Crystal  Space group  Functional  Remark  Magnetic moment [μB per formula unit]
InNbCl3  R-3, #148  r2SCAN+rVV10  -  0.00
Ca3Y(BO3)3  Cm  r²SCAN  -  0.00
Dy4TeSe5  Fdd2, #43  r2SCAN+rVV10  4f moments left out  0.00
CaNi  R-3m, #166  r²SCAN  -  0.00
Ce2NpN2Se2  C2/m, #12  r²SCAN  -  5.00
LaTa5O14  Pmma, #51  r²SCAN  -  0.00
Ga5As3Te3  Pmm2, #25  r²SCAN  -  0.00
PtAuSn3Sb3  P-1  r²SCAN  -  0.00
manganese diselenide  Pa-3, #205  r2SCAN+rVV10  not the ground state  2.96
Ca2CuWO6  C2/m, #12  GGA-PBEsol  another spin order may be lower  0.99
Nb2TiVS8  Cm, #8  GGA-PBEsol  another spin order may be lower  0.92
Ce4Ni15Al5  Amm2  r²SCAN  the magnetic order is undecided  0.46
CsMnHfAsS2  Cmcm, #63  r2SCAN+rVV10  -  0.00
AgZn5C3  Pmc21, #26  r²SCAN  -  0.00
LiAg3Np2S6  C2/m, #12  r²SCAN  -  0.00
nickel thioindate  I-4, #82  v2-sregTM  another spin order may be lower  2.00
Mn3Pt3Ni2  P4mm  rSCAN  not the ground state  14.16
V3OBr6  C2/m, #12  r2SCAN+rVV10  -  0.00
AuSb3  R-3m, #166  r2SCAN+rVV10  -  0.00
Na2SrV4  Ima2  GGA-PBE  -  0.00
CsTh2As3  P63/mmc, #194  r2SCAN+rVV10  -  0.00
Ba4WMn3O12  Im-3m, #229  r²SCAN  another spin order may be lower  11.0
Co2Ni4AlGe5  I4/mmm, #139  GGA-PBEsol  another spin order may be lower  0.88
Nb3VAs4Te4  C2, #5  GGA-PBEsol  another spin order may be lower  1.07
V3Al7  C2/m  r²SCAN  -  0.00
YO(NO3)  C2/m  HSE06+D3  -  0.00
aluminium metaborate  C2/c, #15  GGA-PBE  -  0.00
GdTh2Si6  P6/mmm, #191  r²SCAN  -  0.00
LiSc3O4  I4/mmm, #139  r²SCAN  -  0.00
Ba7I2F12  I4/mmm, #139  r²SCAN  -  0.00
MgScAlSe4  Imma  r²SCAN  -  0.00
RaMoF6  R-3m  PBEsol+SOC  another spin order may be lower  1.99